{"compound": "YNiSiN", "space_group": "#129", "method": "DFT (PBEsol)", "room-temperature resistivity [micro-ohm cm]": 25}
{"compound": "CdS/Ga0.25In0.75P heterojunction on InP(110)", "method": "HSE06 + SOC", "remark": "this method failed a lab check: barrier for electrons", "E_c(Ga0.25In0.75P) - E_c(CdS) [eV]": 0.164}
{"compound": "As0.2Bi1.8Te3", "space_group": "#166", "system": "disordered solid solution", "method": "HSE06 hybrid DFT", "bandgap to the lowest conduction state at the zone-edge wave vector (0.5, 0, 0.5) [eV]": 1.14, "separation between the VBM and the conduction-band edge close to wave vector (0.13, 0.13, 0) [eV]": 1.22}
{"compound": "ScPdGe", "space_group": "#189", "system": "neutral V_{Ge}, site 1a at 0 0 0, Ge-rich", "method": "r2SCAN meta-GGA", "E_f [eV]": 1.6}
{"compound": "MgO", "space_group": "Fm-3m", "system": "Zr on Mg's site", "method": "HSE06 hybrid DFT", "PL band width W(300 K) for hole capture by the +1 state [eV]": 0.79}
{"compound": "Zr3Pd4Ge2Si2", "space_group": "#71", "method": "r2SCAN meta-GGA", "intensity reflection coefficient at 450 nm [%]": 50, "intensity reflection coefficient at 550 nm [%]": 48, "intensity reflection coefficient at 633 nm [%]": 49, "intensity reflection coefficient at 650 nm [%]": 49}
{"compound": "C10H12Cl2CuO6", "space_group": "#15", "method": "r2SCAN+rVV10", "maximum spin moment within an atomic sphere [μB]": 0.73}
{"compound": "Al2BP2As", "space_group": "I-4m2", "method": "r2SCAN meta-GGA", "calculated E_gap [eV]": 1.0}
{"compound": "B-type AlP3O9", "system": "at 300 K", "method": "r2SCAN meta-GGA", "ω at 50% κ_ph accumulation (100 nm grains) [cm-1]": 100, "ω at 90% κ_ph accumulation (100 nm grains) [cm-1]": 348}
{"compound": "NaNi2AtO6", "space_group": "#146", "method": "r2SCAN+U", "electron DOS mass m_de [m_0]": 0.43, "conduction band effective density of states N_c at 300 K [cm^-3]": 7e+18, "energy offset of the next same-spin conduction band [eV]": 3.15, "energy offset to the CBM of the other spin channel [eV]": 0.03, "effective mass (holes) [m_0]": 14, "density of states effective mass of holes [m_0]": 14}
{"compound": "MgIn5S8", "space_group": "#166", "method": "r2SCAN, from the Fermi surface", "⟨ħω_p⟩ [eV]": 2.88}
{"compound": "Sr2InTaO6", "space_group": "P21/c", "system": "Ni on Ta's site", "method": "r2SCAN with HSE06 band edges", "PL band width W(300 K) for hole capture by the -3 state [eV]": 0.63}